Computed values

formula & symmetry & case & functional & remark & net moment [μB/atom] \\
\hline
osmium boride OsB2 & P63/mmc, hexagonal & - & rev-vdW-DF2 & - & 0.0 \\
SrNb3O6 & P6322 & - & DFT-r2SCAN & - & 0.0 \\
NaLaCd2Te2S2 & R-3m, rhombohedral & - & r2SCAN+rVV10 & - & 0.0 \\
Mg14FeZn & Amm2 & - & DFT-r2SCAN & - & 0.0 \\
copper nickel molybdenum oxide Cu2NiMoO6 & R3, rhombohedral & using the Mn2NiMoO6 cell parameters & DFT-r2SCAN & - & 0.2 \\
potassium uranium selenide K3USe4 & P2/c, monoclinic & - & r2SCAN+rVV10 & - & 0.0 \\
Cr2FeAl intermetallic & Pmmm, orthorhombic & (001)-plane biaxial strain: -2.4% & DFT-PBEsol & - & 0.0 \\
Ta4Nb4V intermetallic & I4/mmm, tetragonal & - & DFT-r2SCAN & - & 0.0 \\
scandium manganese germanide Sc2MnGe2 & P4/mbm, tetragonal & (100) slab, 9.8 Å thick film & DFT-PBEsol & not the ground state & 0.6 \\
CePd2Zn3 intermetallic & P6/mmm, hexagonal & - & DFT-r2SCAN & - & 0.2 \\
InTaO3F2 & Pmma, orthorhombic & - & DFT-HSE06 & - & 0.0 \\
Mn2FeCoAl8 intermetallic & I4/mmm, tetragonal & - & DFT-PBEsol & - & 0.2 \\
silver copper fluoride Ag2CuF6 & P21/c, monoclinic & - & DFT-r2SCAN & - & 0.3 \\
magnesium mercury hydride Mg6HgH12 & R-3, rhombohedral & - & DFT-r2SCAN & - & 0.0 \\
CsSrPt4Sn4 intermetallic & P4/mmm, tetragonal & - & r2SCAN+rVV10 & - & 0.0 \\
aluminum tin oxide Al6SnO11 & C2/m, monoclinic & - & DFT-r2SCAN & - & 0.0 \\